DFT results

When hexagonal MgBa$_2$Li$_3$ (P6$_3$/mmc, no. 194) is calculated with DFT (LDA), the magnetic moment is 0.00 μB per formula unit.

When KPbCoBr5 (C2/c) is calculated with r2SCAN+U+rVV10, the magnetic moment is 0.00 μB per formula unit.

When MnS (P63/mmc) is calculated with DFT (LDA), the magnetic moment is 0.00 μB per formula unit.

We ran r2SCAN+rVV10 on orthorhombic NiMgBr$_6$ (Pnn2, no. 34) and found that its magnetic moment is 0.00 μB per formula unit.